- MnRh6Al5 (space group Cmmm): DFT-r2SCAN mean atomic volume 13 Å³ per atom
- FeTi2S4 (space group Fd-3m), under 2 GPa pressure: PET-OMat-S (machine-learned potential) mean atomic volume 18 Å³ per atom